Simulation summary

[r²SCAN] Zr2Se3 (space group Cc): B_0 = 69 GPa
[MS2] C15 ZrMo2 (space group Fd-3m): B_0 = 200 GPa [measured: bulk modulus = 200.4 GPa]
[r2SCAN+rVV10] AcTa₂O₆ (space group P4/mmm): B_0 = 219 GPa
[r2SCAN+U] Ca₂CrWO₆ (space group P-1): B_0 = 185 GPa
[MACE-MPA-0 (machine-learned potential)] Ag₂HgGeS₂Te₂ (space group C2): B_0 = 37 GPa
[MACE-MPA-0 (machine-learned potential)] TiPtGa (space group P6₃/mmc): B_0 = 158 GPa
[PBEsol] Sc6In2CN (space group P4/mmm): B_0 = 110 GPa
[r²SCAN] NdIr₂B₂ (space group Fddd): B_0 = 204 GPa
[HSE06] TaNbWMo (space group F-43m): B_0 = 252 GPa
[PET-OMat-S (machine-learned potential)] Ba₂LiMgAu₄Zn₄ (space group C2/m): B_0 = 51 GPa
[HISS+SOC] Ca6ZrSe2S6 (space group Fm-3m): B_0 = 52 GPa
[PET-MAD-S 1.6 (machine-learned potential)] SrAgAu4 (space group P-6m2): B_0 = 90 GPa